Simulation summary

We ran r2SCAN meta-GGA on Ag1 Mg2 Zn6 in C2/m and found that its hyperbolic bandwidth is 0.00 eV and its mean interband ε″ (800–2500 nm) is 59.

When As3 Ge1 Pd4 Sr2 in P-4m2 is calculated with r2SCAN meta-GGA, the hyperbolic bandwidth is 0.00 eV and the mean interband ε″ (800–2500 nm) is 32.

We ran r²SCAN+rVV10 on Bi1 Cd1 Sb1 in C2 and found that its hyperbolic bandwidth is 0.00 eV and its mean interband ε″ (800–2500 nm) is 45.

When Ag2 Cu1 Zn3 in C2/m is calculated with r2SCAN meta-GGA, the hyperbolic bandwidth is 0.00 eV and the mean interband ε″ (800–2500 nm) is 16.

When Hf2 Zr7 in P-62m is calculated with r2SCAN meta-GGA, the hyperbolic bandwidth is 0.00 eV and the mean interband ε″ (800–2500 nm) is 47.

We ran r2SCAN meta-GGA on Cu10 La1 Y1 in Pmmm and found that its hyperbolic bandwidth is 0.00 eV and its mean interband ε″ (800–2500 nm) is 40.

When Cu1 Mg2 Y2 in Ibam is calculated with r2SCAN meta-GGA, the hyperbolic bandwidth is 0.00 eV and the mean interband ε″ (800–2500 nm) is 48.

We ran r2SCAN meta-GGA on Cu2 Dy2 In1 in P4/mbm and found that its hyperbolic bandwidth is 0.00 eV and its mean interband ε″ (800–2500 nm) is 32.